crystal; symmetry; system; functional; remark; result
Ga3Se4; P-43m; -; r2SCAN+rVV10; -; "wavelength at the reflectance minimum 700 nm; reflectivity at the dip 4 %"
Sc2Cr3Si4; P41212; -; r²SCAN; -; mean atomic volume 14.5 Å3/atom
BeSiN2 (010) (Pna21) on Ge (111) (Fd-3m); -; -; r2SCAN+rVV10; -; "work of separation 1.31 J/m^2; minimum distance across the interface d_min 1.96 Å; interfacial dipole shift 0.257 eV"
Ca4InSb; P4/mmm; tin incorporated on the antimony sublattice (SnSb), 1-in-4 replacement; r2SCAN+D3(BJ)-ATM; -; substitutional energy 1.15 eV
NaCl-type lanthanum monobismuthide; -; hole carriers; HSE06 + SOC; -; "Seebeck coefficient at 300 K and a carrier concentration of 1e+18 cm⁻³ -10 uV/K; Seebeck coefficient at 300 K and a carrier concentration of 1e+19 cm⁻³ -10 uV/K; Seebeck coefficient at 300 K and a carrier concentration of 1e+20 cm⁻³ -9 uV/K; Seebeck coefficient at 300 K and a carrier concentration of 1e+21 cm⁻³ 21 uV/K"
Ca2CuO2Cl2; I4/mmm; -; r2SCAN+U; -; "energy above the ground-state hull 0.0 meV atom⁻¹; mass per unit volume 3.63 g/cm^3"
Sc4Au2CuGa; R-3m; Sn substituting for Ga, 1 in 4; r²SCAN; -; D(E) averaged from about 0.4 eV below to about 0.4 eV above EF 0.691 states/eV per atom
SrMg7Zn5; Imm2; -; r²SCAN; -; ρλ along the worst axis 18.3 ×10⁻¹⁶ Ω m²
HfSi2 (021) (Cmcm) on ZrNi3 (10-10) (P63/mmc); -; -; r2SCAN+rVV10; -; "work of separation 3.91 J/m^2; minimum distance across the interface d_min 2.19 Å; contact potential difference Φ(HfSi2) − Φ(ZrNi3) -0.02 eV"
La6IrPt2N; P21/c; -; r²SCAN; -; ρλ along the worst axis 44.0 ×10⁻¹⁶ Ω m²
NaInAs2O7; C2/c; -; r²SCAN; -; "average atomic basin volume of sodium from Bader analysis 9.0 Å3; average atomic basin volume of indium from Bader analysis 11.4 Å3; average atomic basin volume of arsenic from Bader analysis 7.8 Å3; average atomic basin volume of oxygen from Bader analysis 15.8 Å3"
NiCuSn4; P4/mmm; -; SevenNet-0 (machine-learned potential); -; "elastic stiffness constant C44 9.81 GPa; polycrystalline Poisson's ratio ν (Hill average) 0.400; polycrystalline longitudinal sound velocity 3.276 km/s; speed of sound (shear waves, polycrystal) 1.339 km/s; elastic Debye temperature θD 161.1 K"
Rh2Si2Se; P21/m; -; r2SCAN+rVV10; -; mean atomic volume 16.6 Å3/atom
BeBr2·H2O; Cmc21; -; HSE; -; calculated energy gap 5.60 eV
ordered Mg0.5Cd0.5Se0.5S0.5; P1; -; WC; -; enthalpy of formation -0.94 eV/atom
A15 trivanadium silicide; Pm-3n; +0.8% [111] uniaxial strain; r²SCAN; -; lowest Γ-point phonon frequency excluding acoustic modes (imaginary reported as negative) 99.81 cm⁻¹
fct iron platinum; -; neutral iron vacancy (VFe), Fe-rich conditions; r²SCAN; -; "defect formation energy without geometry optimisation 1.72 eV; net moment change -1.9 Bohr magnetons"
Sr2AgPtO6; P21/c; temperature: 300 K; r²SCAN; -; "phonon frequency at which cumulative κ_lat reaches 50% of the total 52 cm⁻¹; phonon frequency at which cumulative κ_lat reaches 90% of the total 146 cm⁻¹"
Ibam SiSe2(010) on F-43m GaAs(110); -; -; r2SCAN+rVV10 with HSE06 band edges; -; "VBM of SiSe2 relative to GaAs -1.08 eV; CBM of SiSe2 relative to GaAs 0.27 eV"
CsNaHgSe2; Cmme; -; r2SCAN + SOC; -; "energy separation of the spin-split valence bands 0.00 meV; valence-band spin-splitting coefficient α 0.00 eV Å; energy separation of the spin-split conduction bands 0.00 meV; k-linear conduction-band spin-splitting coefficient 0.00 eV Å"
Fm-3m K2Se(110) on P-4m2 CdZnTe2(100) [zincblende (110)]; -; -; r2SCAN+rVV10; -; "work of separation 0.499 J/m^2; minimum distance across the interface d_min 2.64 Å; interfacial dipole shift -1.84 eV"
Cs3ReO5; Cmcm; hole carriers; r2SCAN + SOC; The holes are so heavy that they may hop rather than move in bands, which the calculation assumes; peak thermoelectric power factor per relaxation time at 900 K 3.6 ×10¹⁰ W/(m K² s)
Sc2Zn3Sn; Fmmm; -; r²SCAN; -; mean atomic volume 18.5 Å3/atom
Mg2AlO2(BO3); Pbam; temperature: 600 K; r²SCAN; -; "phonon frequency at which cumulative κ_lat reaches 50% of the total 155 cm⁻¹; phonon frequency at which cumulative κ_lat reaches 90% of the total 366 cm⁻¹"